When Ge2SbTe4 [C2/m] is calculated with r²SCAN+rVV10, the absorption of a small sphere in water (400 to 700 nm) is 10 μm²/μm³ and the absorption of a small sphere in water (700 to 1350 nm) is 2.9 μm²/μm³.
When Sc2AgSn [Fm-3m] is calculated with r2SCAN meta-GGA, the absorption of a small sphere in water (400 to 700 nm) is 17 μm²/μm³ and the absorption of a small sphere in water (700 to 1350 nm) is 5.3 μm²/μm³.
We ran r2SCAN meta-GGA on Zr6Pd7Al16 [Fm-3m] and found that its absorption of a small sphere in water (400 to 700 nm) is 13 μm²/μm³ and its absorption of a small sphere in water (700 to 1350 nm) is 4.4 μm²/μm³.
When Mg2Zr3PdPt2Al [Amm2] is calculated with r2SCAN meta-GGA, the absorption of a small sphere in water (400 to 700 nm) is 17 μm²/μm³ and the absorption of a small sphere in water (700 to 1350 nm) is 4.2 μm²/μm³.
We ran r2SCAN meta-GGA on V2RhIr5 [Amm2] and found that its absorption of a small sphere in water (400 to 700 nm) is 5.3 μm²/μm³ and its absorption of a small sphere in water (700 to 1350 nm) is 2.2 μm²/μm³.
When BaCu2As2 [P4/mmm] is calculated with r2SCAN meta-GGA, the absorption of a small sphere in water (400 to 700 nm) is 16 μm²/μm³ and the absorption of a small sphere in water (700 to 1350 nm) is 15 μm²/μm³.
When Ca8Rh2Sn [C2/m] is calculated with r2SCAN meta-GGA, the absorption of a small sphere in water (400 to 700 nm) is 26 μm²/μm³ and the absorption of a small sphere in water (700 to 1350 nm) is 7.5 μm²/μm³.
We ran r2SCAN meta-GGA on La7Ir3 [P6_3mc] and found that its absorption of a small sphere in water (400 to 700 nm) is 18 μm²/μm³ and its absorption of a small sphere in water (700 to 1350 nm) is 5.1 μm²/μm³.
We ran r2SCAN meta-GGA on Pd3Se2 [R32] and found that its absorption of a small sphere in water (400 to 700 nm) is 26 μm²/μm³ and its absorption of a small sphere in water (700 to 1350 nm) is 5.1 μm²/μm³.
We ran r2SCAN meta-GGA on ScZrAl [I4mm] and found that its absorption of a small sphere in water (400 to 700 nm) is 16 μm²/μm³ and its absorption of a small sphere in water (700 to 1350 nm) is 4.8 μm²/μm³.
When Y5Sn4 [P6_3/mcm] is calculated with r2SCAN meta-GGA, the absorption of a small sphere in water (400 to 700 nm) is 16 μm²/μm³ and the absorption of a small sphere in water (700 to 1350 nm) is 6.3 μm²/μm³.
We ran r2SCAN meta-GGA on SrNbO3 [P4/mbm] and found that its absorption of a small sphere in water (400 to 700 nm) is 12 μm²/μm³ and its absorption of a small sphere in water (700 to 1350 nm) is 51 μm²/μm³.
We ran r2SCAN meta-GGA on Pd4CuGa [Cmmm] and found that its absorption of a small sphere in water (400 to 700 nm) is 21 μm²/μm³ and its absorption of a small sphere in water (700 to 1350 nm) is 4.7 μm²/μm³.
We ran r2SCAN meta-GGA on TiMnPt2Ga2 [P-3m1] and found that its absorption of a small sphere in water (400 to 700 nm) is 17 μm²/μm³ and its absorption of a small sphere in water (700 to 1350 nm) is 6.3 μm²/μm³.
We ran r2SCAN meta-GGA on Sm-type yttrium and found that its absorption of a small sphere in water (400 to 700 nm) is 19 μm²/μm³ and its absorption of a small sphere in water (700 to 1350 nm) is 5.2 μm²/μm³.
When TiWCr2 [Fm-3m] is calculated with r2SCAN meta-GGA, the absorption of a small sphere in water (400 to 700 nm) is 7.1 μm²/μm³ and the absorption of a small sphere in water (700 to 1350 nm) is 5.7 μm²/μm³.
We ran r2SCAN meta-GGA on VW6Mo [P4/mmm] and found that its absorption of a small sphere in water (400 to 700 nm) is 11 μm²/μm³ and its absorption of a small sphere in water (700 to 1350 nm) is 4.3 μm²/μm³.
We ran r2SCAN meta-GGA on Ca2RhPt4Ge3 [P-4m2] and found that its absorption of a small sphere in water (400 to 700 nm) is 21 μm²/μm³ and its absorption of a small sphere in water (700 to 1350 nm) is 5.5 μm²/μm³.
We ran r2SCAN meta-GGA on Ca2MgRh4P3 [P-4m2] and found that its absorption of a small sphere in water (400 to 700 nm) is 20 μm²/μm³ and its absorption of a small sphere in water (700 to 1350 nm) is 5.4 μm²/μm³.
We ran r2SCAN meta-GGA on Zr2Fe5B4 [Fmmm] and found that its absorption of a small sphere in water (400 to 700 nm) is 14 μm²/μm³ and its absorption of a small sphere in water (700 to 1350 nm) is 5.1 μm²/μm³.
When Hf3Zr2Bi2 [C2/m] is calculated with r2SCAN meta-GGA, the absorption of a small sphere in water (400 to 700 nm) is 12 μm²/μm³ and the absorption of a small sphere in water (700 to 1350 nm) is 5.0 μm²/μm³.
When Cu8ZnGe2 [Immm] is calculated with r2SCAN meta-GGA, the absorption of a small sphere in water (400 to 700 nm) is 24 μm²/μm³ and the absorption of a small sphere in water (700 to 1350 nm) is 2.2 μm²/μm³.
When LaPt3Sn [P4mm] is calculated with r2SCAN meta-GGA, the absorption of a small sphere in water (400 to 700 nm) is 15 μm²/μm³ and the absorption of a small sphere in water (700 to 1350 nm) is 4.6 μm²/μm³.
We ran r2SCAN meta-GGA on IrPdB [P21/m] and found that its absorption of a small sphere in water (400 to 700 nm) is 17 μm²/μm³ and its absorption of a small sphere in water (700 to 1350 nm) is 5.6 μm²/μm³.